Crystal, Symmetry, Theory, Result
YLuAu6, Pmm2, optPBE-vdW, volume of the conventional unit cell (8 atoms) 161.0 Å³
GeTeSe, #142, r2SCAN+rVV10, volume of the conventional unit cell (96 atoms) 2962 Å³
ordered GaTe0.5S0.5, #12, PET-OMat-S+D3(BJ) (machine-learned potential), volume of the conventional unit cell 419.8 Å³; number of atoms in the cell 16; volume per atom 26.24 Å³
CsAlS2, #15, SevenNet-l3i5 (machine-learned potential), volume of the conventional unit cell (Z = 4) 523.9 Å³; volume per atom 32.74 Å³
cubic cobalt(II) oxide, #225, r2SCANh, volume of the conventional unit cell (Z = 4) 75.92 Å³; volume per atom 9.490 Å³
Hf5Al, #65, PET-MAD-S 1.6 (machine-learned potential), volume of the conventional unit cell 251.8 Å³; number of formula units Z 2
Hg3ZnSe4, #160, r²SCAN, volume of the conventional unit cell (hexagonal axes) 666.3 Å³; number of formula units Z 3
ordered CaIn0.5Ga0.5P, #99, MACE-MPA-0 (machine-learned potential), volume of the conventional unit cell (6 atoms) 147.2 Å³
AgSc3As2Se2, P-4m2, LDA, volume of the conventional unit cell (8 atoms) 210.0 Å³
AuAsO4, #82, vdW-DF, volume of the conventional unit cell 174.5 Å³; number of atoms in the cell 12
Y7Cu2Te2, #44, r²SCAN, volume of the conventional unit cell 600.4 Å³; number of atoms in the cell 22
MgZrPd2, #123, SevenNet-l3i5 (machine-learned potential), volume of the conventional unit cell (Z = 1) 71.16 Å³; volume per atom 17.79 Å³